Computed values

formula	symmetry	theory	remark	result
Co2 Ru1	P$\bar{3}$m1	DFT-PBEsol	not the ground state	volume of the unit cell (3 atoms) 34.46 Å³
Cr1 K1 Mn1 Te2	P4$_{2}$/mmc	r2SCAN+rVV10	-	volume of the unit cell 280.7 Å³; number of atoms in the cell 10
F8 Fe1 Sn1	C2/m	r2SCAN+U	-	volume of the unit cell (20 atoms) 252.8 Å³; volume per atom 12.64 Å³
Ba2In2O5	C2/m	r2SCAN+D3(BJ)-ATM	-	volume of the unit cell 305.8 Å³; number of atoms in the cell 18
F3 Pb2	P6$_{3}$/mmc	r2SCAN+rVV10	-	volume of the unit cell (Z = 2) 195.8 Å³; volume per atom 19.58 Å³
Ca2 Cd1 O4 Sr1	Cmmm	DFT-r2SCAN	-	volume of the unit cell 229.9 Å³; number of formula units Z 2
Ga3 Ge2 O10 Pr3 S3	P$\bar{6}$2c	DFT-PBEsol	-	volume of the unit cell 644.7 Å³; number of atoms in the cell 42; volume per atom 15.35 Å³
SnS	P21/m	vdW-DF-cx	-	volume of the unit cell (Z = 6) 282.1 Å³
Ti8Rh	I4/mmm	GFN1-xTB (tight binding)	-	volume of the unit cell 303.2 Å³; number of formula units Z 2; volume per atom 16.84 Å³
dilithium carbonate (Li$_{2}$CO$_{3}$)	C2/m	DFT-r2SCAN	-	volume of the unit cell (Z = 4) 213.4 Å³
Ba6Ni5O15	R32	r2SCAN+U	-	volume of the unit cell (hexagonal axes, 78 atoms) 1088 Å³; volume per atom 13.95 Å³
Mo1 Ta4	P$\bar{1}$	DFT-r2SCAN	-	volume of the unit cell (Z = 1) 87.57 Å³
B1 Br1 O3 Sn2	P321	SevenNet-0 (machine-learned potential)	-	volume of the unit cell (Z = 1) 141.7 Å³
B28 N28 Zn1	P321	r2SCAN+D4	-	volume of the unit cell (57 atoms) 626.4 Å³
Cs3 P1 S3	R3m	DFT-HSE06	-	volume of the unit cell (hexagonal axes, 21 atoms) 744.6 Å³
Ag8 Ge1	I4/mmm	DFT-r2SCAN	-	volume of the unit cell 311.6 Å³; number of atoms in the cell 18
O8 Si3 Sn1	P2	SevenNet-l3i5 (machine-learned potential)	-	volume of the unit cell (12 atoms) 107.1 Å³; volume per atom 8.928 Å³
Ag1 Al1	I4$_{1}$/amd	PET-OMat-S (machine-learned potential)	-	volume of the unit cell (8 atoms) 135.5 Å³
Ag7Sn	Immm	DFT-PBEsol	-	volume of the unit cell 277.3 Å³; number of formula units Z 2
Ga1 Ge1 Y2	Amm2	PET-MAD-S 1.6 (machine-learned potential)	-	volume of the unit cell (8 atoms) 186.9 Å³; volume per atom 23.36 Å³
dimagnesium titanate (Mg$_{2}$TiO$_{4}$)	P$\bar{3}$	DFT-r2SCAN	-	volume of the unit cell 324.5 Å³; number of formula units Z 4; volume per atom 11.59 Å³
Pd3Ge	Pm-3m	PET-MAD-S 1.6 (machine-learned potential)	-	volume of the unit cell (4 atoms) 58.61 Å³
Al4 As3 N1	Pmm2	DFT (LDA)	-	volume of the unit cell 147.9 Å³; number of atoms in the cell 8; volume per atom 18.49 Å³
Cu3 O5 Zn2	P$\bar{4}$m2	DFT-r2SCAN	-	volume of the unit cell (Z = 4) 447.6 Å³